Simulation summary

At the DFT-r2SCAN level, KLiUS3 (space group Cmcm) shows a mean Bader basin volume (K) of 22.2 Å³, a mean Bader basin volume (Li) of 3.3 Å³, a mean Bader basin volume (U) of 19.9 Å³ and a mean Bader basin volume (S) of 34.4 Å³. At the DFT-r2SCAN level, the FeB4/3C-SiC (110) contact shows an interface energy of 2.33 J/m². According to DFT-r2SCAN, RhNiCuS4 (space group Imma) has a plasma frequency of 1.12 eV, a rms Fermi velocity of 1.63 ×10⁵ m/s, a resistivity times mean free path of 79.4 ×10⁻¹⁶ Ω m², a lowest plasma frequency of 0.95 eV, a highest plasma frequency of 1.27 eV and a resistivity times mean free path along best axis of 65.4 ×10⁻¹⁶ Ω m². According to DFT-r2SCAN, Y4CuC2S (space group P-6m2) has a field gradient Vzz (Cu) of 7.07 ×10²¹ V/m², a field gradient's asymmetry (Cu) of 0.00, a quadrupole coupling size (Cu) of 37.6 MHz, a highest NQR line (Cu) of 18.8 MHz, a field gradient Vzz (C) of 0.48 ×10²¹ V/m² and a field gradient's asymmetry (C) of 0.00. At the HSEsol level, MoNi (space group Pmma) shows a volume of 12.4 Å³/atom. At the DFT-r2SCAN level, In2RhMg6 (space group P-62m) shows a states at the Fermi level of 0.29 per eV per atom. According to DFT-r2SCAN, Mn10Co3N13 (space group C2/m) has a shear modulus of 125 GPa and a Young's modulus of 320 GPa. According to r2SCAN with HSE06 band edges, Zn on Ga's site in Ga(IO3)3 (space group P63) (remark: further charges may be stable) has an emission width at 300 K (electron capture at charge 0) of 0.61 eV.